compound  space group  theory  E_hull [meV atom⁻¹]  E_coh [eV per atom]  electronic density of states at the Fermi level N(EF) [per eV per atom]  γ_bare [mJ/(mol K²)]  ρ [g cm⁻³]
GdYAgIn  F-43m  r²SCAN  5  3.81  0.50  4.68  7.55